First-principles data

- PdPtGe in P4/nmm: DFT (r2SCAN) volume of the conventional unit cell 95.32 Å³, number of formula units Z 2, volume per atom 15.89 Å³
- Pd₅Ge₂ in C2/c: DFT (r2SCAN) volume of the conventional unit cell (Z = 4) 430.1 Å³
- NiRu3Rh2 in P-1: DFT (r2SCAN) volume of the conventional unit cell (12 atoms) 157.7 Å³, volume per atom 13.14 Å³
- ScMgZr2Tc8 in P3m1: DFT (r2SCAN) volume of the conventional unit cell 200.5 Å³, number of formula units Z 1
- NbRh in P4/mmm: DFT (r2SCAN) volume of the conventional unit cell (Z = 1) 31.27 Å³, volume per atom 15.63 Å³
- RhH in F-43m: DFT (r2SCAN) volume of the conventional unit cell (8 atoms) 70.16 Å³
- FeNb₂O₆ in C2/m: r2SCAN+rVV10 volume of the conventional unit cell (18 atoms) 219.5 Å³, volume per atom 12.19 Å³
- Pd₇Al₁₂ in P3m1: MS2 volume of the conventional unit cell (Z = 1) 311.2 Å³
- fersmite (CaNb₂O₆): r2SCAN+rVV10 volume of the conventional unit cell (Z = 4) 446.0 Å³
- LaMg6Al2 in P4/mmm: DFT (r2SCAN) volume of the conventional unit cell 211.0 Å³, number of formula units Z 1
- ordered W₀.₇₅Mo₀.₂₅Se₃ in P4: PET-MAD-S 1.6+D3(BJ) (machine-learned potential) volume of the conventional unit cell 437.6 Å³, number of atoms in the cell 16, volume per atom 27.35 Å³
- LaH₃ in P6₃/mmc: DFT (r2SCAN) volume of the conventional unit cell (8 atoms) 98.32 Å³
- Mg₃MoO₆ in R3̄: DFT (r2SCAN) volume of the conventional unit cell (hexagonal axes) 649.2 Å³, number of formula units Z 6
- YRu₂Sb in Fm3̄m: DFT (r2SCAN) volume of the conventional unit cell 280.2 Å³, number of atoms in the cell 16
- Pt2Cd3 in P-3m1: MS-B86bl volume of the conventional unit cell 98.89 Å³, number of atoms in the cell 5
- WRu₂B in C2/m: DFT (r2SCAN) volume of the conventional unit cell 193.9 Å³, number of formula units Z 4